## Ce3Nd4PmN8 in R-3m
r2SCAN results
energy above the ground-state hull: 1 meV per atom
Fermi-level density of states: 0.49 per eV per atom
bare electronic specific heat coefficient γ: 18.4 mJ/(mol K²)
density: 7.80 g cm⁻³
μ_tot (excl. Nd 4f and Pm 4f moments): 0.00 μB per formula unit

## ScMgZr in P4/nmm
r2SCAN results
energy above the ground-state hull: 19 meV per atom
atomization energy per atom: 3.83 eV per atom
Fermi-level density of states: 0.70 per eV per atom
bare electronic specific heat coefficient γ: 4.95 mJ/(mol K²)
density: 3.79 g cm⁻³

## TiNb₃ in P4/mmm
r2SCAN results
energy above the ground-state hull: 41 meV per atom
atomization energy per atom: 5.95 eV per atom
Fermi-level density of states: 1.47 per eV per atom
bare electronic specific heat coefficient γ: 13.88 mJ/(mol K²)
density: 7.59 g cm⁻³
lab value: Ti0.25Nb0.75 (alloy, Im-3m): Sommerfeld coefficient = 10.22 mJ/(mol K²) (low-temperature specific heat)

## Na₃Sr(O₂)₄ in Fmmm
r2SCAN results
energy above the ground-state hull: 46 meV per atom
atomization energy per atom: 3.43 eV per atom
Fermi-level density of states: 0.54 per eV per atom
bare electronic specific heat coefficient γ: 15.2 mJ/(mol K²)
density: 2.95 g cm⁻³

## Mn₂FeO₄ in C2/m
r2SCAN+U results
energy above the ground-state hull: 37 meV per atom
Fermi-level density of states: 0.30 per eV per atom
bare electronic specific heat coefficient γ: 4.97 mJ/(mol K²)
density: 4.95 g cm⁻³

## Pd₆ScO₈ in Fm3̄m
r2SCAN results
energy above the ground-state hull: 20 meV per atom
atomization energy per atom: 4.53 eV per atom
Fermi-level density of states: 0.54 per eV per atom
bare electronic specific heat coefficient γ: 18.9 mJ/(mol K²)
density: 6.34 g cm⁻³

## Mg₂Rh₁₂B₇ in P6̄
r2SCAN results
energy above the ground-state hull: 76 meV per atom
atomization energy per atom: 5.70 eV per atom
Fermi-level density of states: 0.38 per eV per atom
bare electronic specific heat coefficient γ: 18.9 mJ/(mol K²)
density: 9.11 g cm⁻³

## MoFeRh14 in P4/mmm
r2SCAN results
energy above the ground-state hull: 28 meV per atom
atomization energy per atom: 5.48 eV per atom
Fermi-level density of states: 1.08 per eV per atom
bare electronic specific heat coefficient γ: 41.0 mJ/(mol K²)
density: 12.02 g cm⁻³

## Ce₄RuPt₃ in Pmm2
r2SCAN results
energy above the ground-state hull: 27 meV per atom
atomization energy per atom: 5.91 eV per atom
Fermi-level density of states: 1.64 per eV per atom
bare electronic specific heat coefficient γ: 30.88 mJ/(mol K²)
density: 11.06 g cm⁻³
DFT+SOC formation energy: -0.979 eV per atom

## rhodium (Rh) in P6₃/mmc
r2SCAN results
energy above the ground-state hull: 22 meV per atom
atomization energy per atom: 5.42 eV per atom
Fermi-level density of states: 1.33 per eV per atom
bare electronic specific heat coefficient γ: 3.15 mJ/(mol K²)
density: 12.44 g cm⁻³
lab value: Rh (Fm-3m): cohesive energy = 556 kJ/mol (enthalpy of atomization), Sommerfeld coefficient = 4.9 mJ/(mol K²) (from 1.2 to 2.0 K data); Rh (ccp, Fm-3m): density = 12.41 g/cm³ (293 K)

## Hf3ZrGa2 in Fmm2
r2SCAN results
energy above the ground-state hull: 4 meV per atom
atomization energy per atom: 5.56 eV per atom
Fermi-level density of states: 0.84 per eV per atom
bare electronic specific heat coefficient γ: 11.88 mJ/(mol K²)
density: 10.73 g cm⁻³
DFT+SOC formation energy: -0.480 eV per atom

## Y₃MgPd₂CuAl₂ in Amm2
r2SCAN results
energy above the ground-state hull: 6 meV per atom
atomization energy per atom: 4.40 eV per atom
Fermi-level density of states: 0.63 per eV per atom
bare electronic specific heat coefficient γ: 13.41 mJ/(mol K²)
density: 5.68 g cm⁻³

## Y6Pd16Al7 in Fm-3m
r2SCAN results
energy above the ground-state hull: 4 meV per atom
atomization energy per atom: 4.94 eV per atom
Fermi-level density of states: 0.58 per eV per atom
bare electronic specific heat coefficient γ: 39.7 mJ/(mol K²)
density: 8.01 g cm⁻³

## RuI₂Cl in Amm2
r2SCAN+rVV10 results
energy above the ground-state hull: 17 meV per atom
atomization energy per atom: 3.08 eV per atom
Fermi-level density of states: 0.11 per eV per atom
bare electronic specific heat coefficient γ: 1.08 mJ/(mol K²)
density: 5.40 g cm⁻³
DFT+SOC formation energy: -0.349 eV per atom

## Y₂Ni₄AlSi₃ in P4̄m2
r2SCAN results
energy above the ground-state hull: 0.0 meV per atom
atomization energy per atom: 5.28 eV per atom
Fermi-level density of states: 0.54 per eV per atom
bare electronic specific heat coefficient γ: 12.8 mJ/(mol K²)
density: 5.81 g cm⁻³

## VMnFeAl in F4̄3m
r2SCAN results
energy above the ground-state hull: 60 meV per atom
atomization energy per atom: 4.29 eV per atom
Fermi-level density of states: 0.79 per eV per atom
bare electronic specific heat coefficient γ: 7.44 mJ/(mol K²)
density: 5.88 g cm⁻³

## YTh₂B₆C₃ in P6/mmm
r2SCAN results
energy above the ground-state hull: 0.0 meV per atom
atomization energy per atom: 6.96 eV per atom
Fermi-level density of states: 0.23 per eV per atom
bare electronic specific heat coefficient γ: 6.5 mJ/(mol K²)
density: 7.60 g cm⁻³
DFT+SOC formation energy: -0.624 eV per atom

## La2ScTe2S2 in I4/mmm
r2SCAN+rVV10 results
energy above the ground-state hull: 86 meV per atom
atomization energy per atom: 5.45 eV per atom
Fermi-level density of states: 0.56 per eV per atom
bare electronic specific heat coefficient γ: 9.24 mJ/(mol K²)
density: 5.61 g cm⁻³
DFT+SOC formation energy: -2.041 eV per atom

## La₂OsRhAs₂O₂ in P4̄m2
r2SCAN results
energy above the ground-state hull: 0.0 meV per atom
atomization energy per atom: 6.17 eV per atom
Fermi-level density of states: 0.16 per eV per atom
bare electronic specific heat coefficient γ: 3.12 mJ/(mol K²)
density: 8.58 g cm⁻³
DFT+SOC formation energy: -2.062 eV per atom

## Cs₃PdPb₄ in Pmmn
r2SCAN results
energy above the ground-state hull: 43 meV per atom
atomization energy per atom: 2.51 eV per atom
Fermi-level density of states: 0.28 per eV per atom
bare electronic specific heat coefficient γ: 5.36 mJ/(mol K²)
density: 6.17 g cm⁻³
DFT+SOC formation energy: -0.354 eV per atom

## La₂AuSe in Cmcm
r2SCAN+rVV10 results
energy above the ground-state hull: 39 meV per atom
atomization energy per atom: 5.28 eV per atom
Fermi-level density of states: 0.58 per eV per atom
bare electronic specific heat coefficient γ: 5.44 mJ/(mol K²)
density: 8.20 g cm⁻³
DFT+SOC formation energy: -1.547 eV per atom

## TiRh4Zn2Ga in P4/mmm
r2SCAN results
energy above the ground-state hull: 0.0 meV per atom
atomization energy per atom: 4.81 eV per atom
Fermi-level density of states: 0.21 per eV per atom
bare electronic specific heat coefficient γ: 4.00 mJ/(mol K²)
density: 10.1 g cm⁻³

## Y₅PtSb₂ in Pnma
r2SCAN+rVV10 results
energy above the ground-state hull: 0.0 meV per atom
atomization energy per atom: 5.31 eV per atom
Fermi-level density of states: 0.46 per eV per atom
bare electronic specific heat coefficient γ: 8.64 mJ/(mol K²)
density: 6.77 g cm⁻³
DFT+SOC formation energy: -1.126 eV per atom

## CuHTe in P1̄
r2SCAN+rVV10 results
energy above the ground-state hull: 18 meV per atom
atomization energy per atom: 3.02 eV per atom
Fermi-level density of states: 0.22 per eV per atom
bare electronic specific heat coefficient γ: 1.56 mJ/(mol K²)
density: 5.65 g cm⁻³
DFT+SOC formation energy: -0.027 eV per atom